Simulation summary

| Formula | Space group | System | Functional | Melting enthalpy ΔHm at 2600 K from first-principles molecular dynamics [kJ/mol] | (V_liq − V_cryst)/V_cryst at T = 2600 K from ab initio MD [%] | AIMD melt density at 2600 K [g cm⁻³] | Average atomic diffusion coefficient in the melt at 2600 K from ab initio molecular dynamics [10⁻⁵ cm²/s] | AIMD DOS at EF of the melt at 2600 K [per eV and atom] | V_cryst (AIMD, 2600 K) [Å³ per atom] |
|---|---|---|---|---|---|---|---|---|---|
| Zr3Ni4Si4 | Immm | temperature: 2600, phases: both | r²SCAN | 468 | 8.5 | 5.50 | 6.2 | 0.67 | 15.70 |